Simulation summary

1. tetragonal W3Nb2 [I4/mmm]: r²SCAN imaginary dielectric function ε2 (interband only) at 3 eV 21, imaginary dielectric function ε2 (interband only) at 5 eV 27
2. hexagonal AlCuIrMg3Y3 [P-6]: r²SCAN imaginary dielectric function ε2 (interband only) at 3 eV 9.8, imaginary dielectric function ε2 (interband only) at 5 eV 6.2
3. orthorhombic Ca7Ge3N2 [Cmmm]: r²SCAN imaginary dielectric function ε2 (interband only) at 0.5 eV 6.3, imaginary dielectric function ε2 (interband only) at 0.75 eV 5.2, imaginary dielectric function ε2 (interband only) at 1 eV 4.0, imaginary dielectric function ε2 (interband only) at 1.25 eV 4.3, imaginary dielectric function ε2 (interband only) at 1.5 eV 5.9, imaginary dielectric function ε2 (interband only) at 2 eV 8.9
4. monoclinic InPt6Ba2Si [C2/m]: r²SCAN imaginary dielectric function ε2 (interband only) at 0.5 eV 45, imaginary dielectric function ε2 (interband only) at 0.75 eV 31, imaginary dielectric function ε2 (interband only) at 1 eV 22, imaginary dielectric function ε2 (interband only) at 1.25 eV 21, imaginary dielectric function ε2 (interband only) at 1.5 eV 18, imaginary dielectric function ε2 (interband only) at 2 eV 20